{"formula": "MnBaTeO₆", "sg": "P312", "xc": "r²SCAN", "unit cell volume [Å³]": 131.7, "number of atoms in the cell": 9, "volume per atom [Å³]": 14.63}
{"formula": "Zn₃Cr", "sg": "Cmcm", "xc": "r²SCAN", "cell volume V [Å³]": 227.0, "number of formula units Z": 4, "volume per atom [Å³]": 14.19}
{"formula": "PbSb", "sg": "Cmcm", "xc": "r²SCAN+rVV10", "unit cell volume (8 atoms) [Å³]": 248.1}
{"formula": "Cu₂Ni₂Ru", "sg": "C2/m", "xc": "PBEsol", "volume of the unit cell (Z = 2) [Å³]": 114.7, "volume per atom [Å³]": 11.47}
{"formula": "D022 Al₃Ta", "xc": "vdW-DF3-opt2", "unit cell volume [Å³]": 125.8, "number of formula units Z": 2}
{"formula": "InZnSbSe", "sg": "R3m", "xc": "r²SCAN+rVV10", "unit cell volume (hexagonal axes) [Å³]": 346.2, "number of atoms in the cell": 12}
{"formula": "Sc5Ru3", "sg": "P63/mcm", "xc": "PBE", "unit cell volume (Z = 2) [Å³]": 304.9}
{"formula": "bcc Fe", "xc": "PBE", "volume of the conventional unit cell (2 atoms) [Å³]": 22.62}
{"formula": "AsIO5", "sg": "C2/c", "xc": "HSE06", "conventional cell volume (28 atoms) [Å³]": 329.3, "volume per atom [Å³]": 11.76}
{"formula": "GaAl₃Zn₄As₄O₄", "sg": "P1", "xc": "HSE06", "unit cell volume [Å³]": 265.3, "number of formula units Z": 1}
{"formula": "CuCdSr₂", "sg": "R3m", "xc": "vdW-DF-cx", "cell volume (hexagonal axes, 12 atoms) [Å³]": 396.8}
{"formula": "tetragonal WO3", "sg": "P4/ncc", "xc": "PBE", "unit cell volume (Z = 4) [Å³]": 227.3, "volume per atom [Å³]": 14.21}